At the LDA level, NaCl-type magnesium selenide shows a cell volume of 156.3 Å³, a number of atoms in the cell of 8 and a volume per atom of 19.54 Å³.

According to optB88-vdW, InPd2SbBi [C2/m] has a unit cell volume (Z = 4) of 477.4 Å³ and a volume per atom of 23.87 Å³.

According to Stillinger-Weber (force field), ZnCd₂Te₃ [P3m1] has a cell volume (12 atoms) of 383.4 Å³ and a volume per atom of 31.95 Å³.

At the SevenNet-l3i5 (machine-learned potential) level, BiLuO₄ [C2/c] shows a unit-cell volume (24 atoms) of 312.5 Å³.

At the GGA-PBEsol level, OsRu₃GeSn₃ [P1] shows a volume of the conventional unit cell of 130.3 Å³, a number of atoms in the cell of 8 and a volume per atom of 16.29 Å³.

At the GGA-PBEsol level, B₃AlN₂P₂ [P3m1] shows a unit cell volume (Z = 1) of 79.50 Å³.

At the r2SCAN+rVV10 level, Y₂SrTe₄ [Pnma] shows a volume of the conventional unit cell of 955.1 Å³, a number of atoms in the cell of 28 and a volume per atom of 34.11 Å³.

According to PET-OMat-S (machine-learned potential), RuPtNiAl3 [P4mm] has a conventional cell volume of 80.55 Å³ and a number of formula units Z of 1.

At the r²SCAN level, NbTi₂Sb [Ama2] shows a unit cell volume of 285.8 Å³ and a number of atoms in the cell of 16.

At the r²SCAN level, SnTi₂Ba₃O₉ [Cmmm] shows a unit cell volume (30 atoms) of 396.9 Å³.

According to r2SCAN+U, CrCsF₄ [P-62m] has a unit cell volume (18 atoms) of 310.3 Å³.

According to r²SCAN, In₂Ca₄N [I4₁/amd] has a unit cell volume of 695.8 Å³ and a number of formula units Z of 4.

According to GGA-PBEsol, Mg3CdCu6Si2 [P3m1] has a unit cell volume of 166.9 Å³ and a number of atoms in the cell of 12.

At the r²SCAN level, La2InFeO6 [R-3] (remark: not the ground state) shows a volume of the unit cell (hexagonal axes) of 393.6 Å³, a number of formula units Z of 3 and a volume per atom of 13.12 Å³.

At the r²SCAN level, SnAg₂BeTe₄ [I-42m] shows a cell volume V (Z = 2) of 485.5 Å³.

According to PET-OMAD-S (machine-learned potential), Cs₂SiS₃ [C2/m] has a cell volume V (Z = 4) of 774.9 Å³.

At the GGA-PBE level, Al₄TaTi [Amm2] shows a conventional cell volume of 192.4 Å³ and a number of atoms in the cell of 12.

At the LDA level, zinc-blende ZnSe [F-43m] shows a unit-cell volume (Z = 4) of 171.9 Å³ and a volume per atom of 21.49 Å³.

According to EAM (force field), AlAu₂Zr [Immm] has a unit-cell volume of 155.3 Å³ and a number of atoms in the cell of 8.

At the GGA-PBEsol level, OsBa₂N₂ [I4/mmm] shows a cell volume V (10 atoms) of 220.1 Å³ and a volume per atom of 22.01 Å³.

According to LDA, PtRhMo₂ [Pmmm] has a cell volume V of 57.50 Å³ and a number of atoms in the cell of 4.

According to r2SCANh, Ca23PdSn4O32 [P2/m] has a unit-cell volume (Z = 1) of 855.6 Å³.

According to PET-OMat-S (machine-learned potential), C15 Fe₂Sc has a cell volume of 336.5 Å³ and a number of atoms in the cell of 24.

At the GGA-PBEsol level, TiRu3C [Pm-3m] shows a volume of the unit cell of 63.02 Å³ and a number of atoms in the cell of 5.